1. NiFe3Cu4 (P-4m2, #115): HSE (remark: another spin order may be lower) net magnetic moment 10.18 μB per formula unit
2. HfUC2 (I4_1/amd, #141): r²SCAN magnetic moment per formula unit 0.00 μB